Computed values

- IrSeF (space group P3m1, #156): HSE06+D3 calculated smallest direct gap 3.039 eV, shear modulus (Hill average) 28.64 GPa, Young's modulus (Hill average) 71.57 GPa, elastic constant C11 180.9 GPa, elastic constant C12 56.36 GPa, elastic constant C13 19.73 GPa
- CrFe<sub>7</sub> (space group I4/mmm, #139): DFT-r2SCAN states at the Fermi level 0.50 per eV per atom
- kotulskite (PdTe) (space group P63/mmc), -1.2% uniaxial strain along [1-100]: r²SCAN+rVV10 density of states within about 0.2 eV of the Fermi level 0.507 states/eV per atom, mean Fermi velocity 5.809 10⁵ m/s, energy relative to the unstrained cell 0.544 meV/atom, uniaxial stress, positive in tension -0.683 GPa
- Ge<sub>2</sub>S<sub>2</sub>SeTe (space group P3m1, #156): vdW-DF3-opt2 volume 22 Å³ per atom
- K<sub>2</sub>LiPO<sub>4</sub> (space group C2/m, #12): DFT-r2SCAN bulk modulus 50 GPa
- W<sub>2</sub>SeS<sub>3</sub> (space group Pm, #6), sulfur antisite on the tungsten site, site 1b, x/a = 0.49, y/b = 0.5, z/c = 1.0: r²SCAN+rVV10 with HSE06 band edges transition level above valence band (0/-1) 0.77 eV, transition level below conduction band (0/-1) 0.77 eV, transition level above valence band (-1/-2) 1.25 eV, transition level below conduction band (-1/-2) 0.28 eV
- ThRu2 (space group Fd-3m): DFT-r2SCAN strongest Raman line 102 cm-1
- NaAgLiSb (space group P63mc): vdW-DF3-opt1 volume 21 Å³ per atom
- Pd<sub>3</sub>S<sub>2</sub> (space group R32, #155): DFT-HSE06 calculated band gap 0.0 eV
- chalcopyrite CdSiP<sub>2</sub>: DFT (LDA) formation energy -0.2 eV per atom [lab value: formation enthalpy -108.8 kJ/mol, or -0.2819 eV/atom]
- HgSn<sub>3</sub>SbP (space group P2<sub>1</sub>/m, #11): r²SCAN+rVV10 interband ε2 (3 eV) 17, interband ε2 (5 eV) 5.4
- double perovskite NaSm<sub>2</sub>IrO<sub>6</sub>: DFT-r2SCAN elastic constant (C11) 190 GPa, elastic constant (C12) 105 GPa, elastic constant (C13) 82.0 GPa, elastic constant (C22) 226 GPa, elastic constant (C23) 93.8 GPa, elastic constant (C33) 196 GPa
- TiRh2Pt5 (space group Pbam): DFT-r2SCAN interband ε2 (3 eV) 17, interband ε2 (5 eV) 6.0
- γ-BaP<sub>2</sub>O<sub>6</sub>, for T = 300 K: DFT-r2SCAN cubic forces at classical thermal displacements percent of harmonic 13
- CsCeVS4 (space group P21/m): r²SCAN+rVV10 nearest neighbours (V–S) 2.17 Å, nearest neighbours (Ce–S) 2.87 Å, nearest neighbours (Cs–S) 3.46 Å
- TiTe (space group P-6m2, #187): DFT-r2SCAN density of states within about 0.4 eV of the Fermi level 0.509 states/eV per atom